We ran r²SCANh on GeV3O9 [C2/c] and found that its unit cell volume is 752.4 Å³, its number of formula units Z is 4 and its volume per atom is 14.47 Å³.
We ran vdW-DF-cx on GePtS3Se [Pm] and found that its unit cell volume (Z = 1) is 119.1 Å³.
When AuAsTe [C2/c] is calculated with r²SCAN+rVV10, the unit cell volume is 597.4 Å³ and the number of atoms in the cell is 24.
We ran DFT-r2SCAN on Y2KF7 [Cmmm] and found that its unit cell volume (20 atoms) is 338.7 Å³.
When GaB5N4P2 [P-6m2] is calculated with rVV10, the unit cell volume (12 atoms) is 155.1 Å³.
We ran DFT-PBEsol on Mg4CaSrP2As2 [Cm] and found that its unit cell volume is 456.8 Å³ and its number of formula units Z is 2.
When MgCu5In7 [Imm2] is calculated with DFT-r2SCAN, the unit cell volume is 487.2 Å³ and the number of formula units Z is 2.
We ran DFT-r2SCAN on Sc2GeN [P63/mmc] and found that its unit cell volume is 122.7 Å³, its number of atoms in the cell is 8 and its volume per atom is 15.34 Å³.
We ran DFT-PBE on InScN2 [Imma] and found that its unit cell volume is 393.0 Å³, its number of formula units Z is 8 and its volume per atom is 12.28 Å³.
When Rb2SnSb2 [Ibam] is calculated with DFT-PBEsol, the unit cell volume (20 atoms) is 846.1 Å³ and the volume per atom is 42.31 Å³.
When Cd3HgZn2Te6 [Cm] is calculated with HSEsol, the unit cell volume is 763.5 Å³ and the number of formula units Z is 2.
When CaLaCu2Ge4 [Amm2] is calculated with DFT-r2SCAN, the unit cell volume is 314.4 Å³ and the number of atoms in the cell is 16.
We ran PET-OMat-S (machine-learned potential) on InRh3 [Pm-3m] and found that its unit cell volume is 61.99 Å³ and its number of formula units Z is 1.
We ran r²SCAN+U on FeHPO4 [P21] and found that its unit cell volume (Z = 2) is 142.4 Å³ and its volume per atom is 10.17 Å³.
We ran PET-MAD-S 1.6 (machine-learned potential) on BaCaNH [P63mc] and found that its unit cell volume is 152.7 Å³ and its number of formula units Z is 2.
When rock-salt CsCl [Fm-3m] is calculated with r²SCAN+rVV10, the unit cell volume (8 atoms) is 331.8 Å³.